Computed values

## Hf6PdPt (No. 200)
r2SCAN results
unit-cell volume: 156.8 Å³
number of atoms in the cell: 8

## Nb2O5 (P41212)
r2SCAN results
unit-cell volume (28 atoms): 391.2 Å³